According to DFT-r2SCAN, CaLa$_2$Al$_2$TiO$_9$ (P3c1) has a unit cell volume of 331.5 Å³ and a number of atoms in the cell of 30.